First-principles data

Mo6SiP8 (space group P31m) was studied in r²SCAN, where its net magnetic moment equals 0.00 μB per formula unit.